First-principles data

| crystal | symmetry | system | theory | remark | result |
|---|---|---|---|---|---|
| hexagonal CaCu$_{2}$Ga$_{3}$ | P6/mmm | - | r²SCAN | - | unscreened free-electron (Drude) plasma energy 6.19 eV; smallest principal value of unscreened ħω_p 6.10 eV; first (lowest) plasmon energy 13.89 eV; localised surface plasmon Q factor (−ε$_{1}$/ε$_{2}$) for 633 nm light 0.95; solar absorptance of an opaque sample 33 %; luminous transmittance T$_{lum}$ for a 10 nm thin film 31 % |
| tetragonal Mg$_{4}$ZnO$_{5}$ | I4/mmm | at 9 GPa | GGA-PBEsol | without LO-TO splitting | maximum zone-center phonon frequency (no LO-TO splitting) 662 1/cm |
| triclinic KBiMn$_{2}$Cl$_{8}$ | P$\bar{1}$ | - | r2SCAN+U+rVV10 | - | Bader partial charge averaged over K sites 0.86 e; Bader partial charge averaged over Bi sites 1.78 e; Bader partial charge averaged over Mn sites 1.46 e; Bader partial charge averaged over Cl sites -0.69 e |
| monoclinic FrNb(PO$_{4}$)$_{2}$ | C2/m | - | r²SCAN | - | effective hole mass parallel to b 2.1 mₑ; valence-band hole effective mass at an angle of 8° to the reciprocal axis c* 9.4 mₑ; hole effective mass at 8° from the a axis 17 mₑ |
| orthorhombic Zr$_{2}$Ti$_{2}$Fe$_{2}$As$_{3}$ | Imm2 | - | PBEsol+DMFT | - | maximum PM-phase persistent d-shell moment 1.381 μB; largest instantaneous d-electron local moment 2.104 μB; QP mass enhancement 3.229 |
| tetragonal Bi2IrSc4 | I4/mcm | - | r²SCAN | - | magnetic moment per atom 0.1 Bohr magnetons per atom |
| orthorhombic SrAgGa$_{4}$ | Cmcm | - | r²SCAN | - | strontium 4d density of states at the Fermi energy per eV per strontium atom 0.23; silver 4d density of states at the Fermi energy per eV per silver atom 0.052; gallium 4s density of states at the Fermi energy per eV per gallium atom 0.065; gallium 4p density of states at the Fermi energy per eV per gallium atom 0.22 |
| rhombohedral Ca$_{3}$UO$_{6}$ | R$\bar{3}$ | mobile electrons | r2SCAN with spin–orbit coupling | The electrons are so heavy that they may hop rather than move in bands, which the calculation assumes | 600 K Seebeck coefficient when doped to 1e+18 carriers per cubic centimeter -813 μV/K; 600 K Seebeck coefficient when doped to 1e+19 carriers per cubic centimeter -614 μV/K; 600 K Seebeck coefficient when doped to 1e+20 carriers per cubic centimeter -415 μV/K; 600 K Seebeck coefficient when doped to 1e+21 carriers per cubic centimeter -211 μV/K |
| monoclinic RbAgRe$_{2}$O$_{8}$ | C2/m | - | r²SCAN | - | splitting of the top two valence bands 0.37 eV |
| C4H16Cl6N2Ti | Pnnm | - | r2SCAN+rVV10 | - | Ti NQCC (absolute value) 0.947 MHz; position of the highest-frequency peak in the titanium NQR spectrum 0.195 MHz |
| orthorhombic Ti$_{3}$NbIn$_{2}$ | Cmmm | - | r²SCAN | - | reflectivity (450 nm) 51 %; reflectivity (550 nm) 55 %; reflectivity (633 nm) 57 %; reflectivity (650 nm) 58 % |
| triclinic Cu$_{3}$(P$_{2}$O$_{7}$)$_{2}$ | P$\bar{1}$ | - | r²SCAN | - | energy above hull (E$_{hull}$) 51 meV/atom; cohesive energy (E$_{coh}$) 4.84 eV per atom; ρ 3.93 g cm⁻³ |
| Rb2ScPaSe4 | P2/m | - | r2SCAN+rVV10 | - | Bader partial charge averaged over Rb sites 0.77 e; Bader partial charge averaged over Sc sites 1.75 e; Bader partial charge averaged over Pa sites 1.95 e; Bader partial charge averaged over Se sites -1.31 e |
| LaSc5Ag4 | P4/mmm | - | r²SCAN | - | ε$_{1}$ at 633 nm -5.7; Im(ε) at 633 nm 12 |
| UO2(H2PO2)2·H2O | P21/c | - | r2SCAN+rVV10 | - | nearest-neighbour H–O distance 0.97 Å; nearest-neighbour H–P distance 1.40 Å; nearest-neighbour P–O distance 1.52 Å; nearest-neighbour U–O distance 1.78 Å |
| trigonal LiYPt$_{2}$Ga$_{2}$ | P$\bar{3}$m1 | - | r²SCAN | - | volume 17 Å^3/atom |